Computed values

compound, space group, case, method, remark, result, measured
intermetallic LaIr2Al2, "P4/nmm, #129", -, DFT-r2SCAN, -, energy above hull 0.0 meV/atom; cohesive energy 6.04 eV/atom; states at Fermi level 0.41 per eV per atom; unenhanced Sommerfeld coefficient 4.85 mJ/(mol K²); density 10.15 g/cm³; formation energy with spin-orbit coupling -0.951 eV/atom, -
Ta5W3, P4/mmm, -, DFT-r2SCAN, -, energy above hull 2 meV/atom; cohesive energy 8.04 eV/atom; states at Fermi level 0.86 per eV per atom; unenhanced Sommerfeld coefficient 16.24 mJ/(mol K²); density 17.67 g/cm³; formation energy with spin-orbit coupling -0.081 eV/atom, -
Hf5CrSb2, I4/mcm, -, DFT-r2SCAN, -, energy above hull 16 meV/atom; cohesive energy 5.45 eV/atom; states at Fermi level 0.60 per eV per atom; unenhanced Sommerfeld coefficient 11.28 mJ/(mol K²); density 11.84 g/cm³; formation energy with spin-orbit coupling -0.403 eV/atom, -
ScRu2Si2, I4/mmm, -, DFT-r2SCAN, -, energy above hull 26 meV/atom; cohesive energy 6.04 eV/atom; states at Fermi level 0.48 per eV per atom; unenhanced Sommerfeld coefficient 5.70 mJ/(mol K²); density 6.43 g/cm³, -
Mn2AlCoC4 (manganese aluminum cobalt carbide), "C2, #5", -, PBEsol+DMFT, -, electronic heat capacity coefficient γ 18.152 mJ/(mol K²), -
Ti6CuTe2 (titanium copper telluride), "P-62m, #189", "(10-10) facet, 6.1 Å thin film", PBEsol+DMFT, -, electronic heat capacity coefficient γ 54.369 mJ/(mol K²), -
cubic sodium antimonide (Na3Sb), "Fm-3m, #225", -, r²SCAN+rVV10, -, vibrational entropy (50 K) 28.4 J/(mol K); vibrational entropy (100 K) 70.4 J/(mol K); vibrational entropy (200 K) 129.6 J/(mol K); vibrational entropy (298 K) 167.6 J/(mol K); vibrational entropy (600 K) 236.0 J/(mol K); vibrational entropy (1000 K) 286.8 J/(mol K), Na3Sb (P63/mmc): standard entropy 176.2 J/(mol K) (298 K)
PtSe2, R-3m, -, r²SCAN+rVV10, -, vibrational entropy (50 K) 11.4 J/(mol K); vibrational entropy (100 K) 34.2 J/(mol K); vibrational entropy (200 K) 74.1 J/(mol K); vibrational entropy (298 K) 101.4 J/(mol K); vibrational entropy (600 K) 152.1 J/(mol K); vibrational entropy (1000 K) 189.9 J/(mol K), -
Ni4P3S5, "R3, #146", -, DFT-r2SCAN, -, energy above hull 54 meV/atom; cohesive energy 4.03 eV/atom; states at Fermi level 0.31 per eV per atom; unenhanced Sommerfeld coefficient 8.6 mJ/(mol K²); density 4.67 g/cm³, -
Yb2Fe3O7 (ytterbium iron oxide), "Cmc21, #36", -, r²SCAN+U, -, states at Fermi level 0.61 per eV per atom; unenhanced Sommerfeld coefficient 17.2 mJ/(mol K²); formation energy with spin-orbit coupling -2.429 eV/atom; states at Fermi level with spin-orbit coupling 0.57 per eV per atom, -
amorphous As0.3Te0.59Se0.11, -, -, r²SCAN+rVV10, a learned potential made the glass, vibrational entropy at 300 K 5.71 k_B per atom; zero-point energy 20.1 meV/atom, -
intermetallic NaPd3Sn2, "P6mm, #183", -, DFT-r2SCAN, -, energy above hull 0.0 meV/atom; cohesive energy 3.80 eV/atom; states at Fermi level 0.51 per eV per atom; unenhanced Sommerfeld coefficient 7.20 mJ/(mol K²); density 7.86 g/cm³; formation energy with spin-orbit coupling -0.478 eV/atom, "NaPd3Sn2 (CeCo3B2 type, P6/mmm): density 7.8 g/cm³ (directly measured, not X-ray density)"
"amorphous Si–B–N (24 at.% Si, 55 at.% B and 21 at.% N, 2.446 g/cc)", -, -, r²SCAN+rVV10, a learned potential made the glass; the alloy has partly unmixed, vibrational entropy at 300 K 1.27 k_B per atom; zero-point energy 110 meV/atom, -
intermetallic Rh5Ni3, "I-4m2, #119", in the Co5Ni3 lattice, PBEsol+DMFT, -, electronic heat capacity coefficient γ 40.848 mJ/(mol K²), -
Ca4Pd4Si3, C2/c, -, DFT-r2SCAN, -, energy above hull 0.0 meV/atom; cohesive energy 4.37 eV/atom; states at Fermi level 0.35 per eV per atom; unenhanced Sommerfeld coefficient 9.0 mJ/(mol K²); density 5.09 g/cm³, -
YRuZn2, I4/mmm, -, PBEsol+DMFT, -, electronic heat capacity coefficient γ 3.636 mJ/(mol K²), -